DFT results

SeAt (P-1)
functional: r²SCAN+rVV10 shifted to the HSE06 gap
589 nm refractive index for polarization 21° off the c-axis: 3.06
principal refractive index at 589 nm (42° from a): 2.82
refractive index at 589 nm in a direction 11° from the b axis: 4.40